Simulation summary

AM05 predicts that a (110) slab of Fe3LaTa2 (P4/mmm) (t_film = 8.6 Å) (remark: doubtful: it includes the strain energy of another functional's geometry) has a surface energy of 2.2 J/m². r²SCAN predicts that a (010) slab of Ni3W4 (Cm) (t_film = 5.3 Å) (remark: doubtful: the cells may differ in a second way, such as a distortion that only some of them made, so their differences needn't come from the stated change) has a surface energy of 2.7 J/m². r²SCAN+rVV10 gives a (101) slab of SbSe7Sn4 (Cm) a surface energy of 0.4 J/m². HISS gives the (10-10) surface of Cu2Al (P-3m1) (3.6 Å film) (remark: doubtful: it includes the strain energy of another functional's geometry) a surface energy of 1.6 J/m². r²SCAN gives the (100) surface of ScGaNb2O8 (P2) (remark: perhaps lowered by a distortion) a surface energy of 1.5 J/m². r²SCAN predicts that a (210) slab of TiW3 (Fm-3m) has a surface energy of 3.4 J/m². r²SCAN predicts that a (101) slab of ordered ZnSiAs1.5P0.5 (C2) has a surface energy of 0.8 J/m². r²SCAN gives a (010) slab of O5SiV2 (P-1) a surface energy of 1.1 J/m².